Formula & Symmetry & Method & Result \\
\hline
FrKN$_{4}$ & I4$_{1}$/amd, no. 141 & hybrid DFT (HSE06) & maximum magnitude of the atomic-sphere moment μ(N) 0.15 μB \\
NiI$_{2}$F$_{2}$ & Cmmm, no. 65 & hybrid DFT (HSE06) & maximum magnitude of the atomic-sphere moment μ(Ni) 1.42 μB \\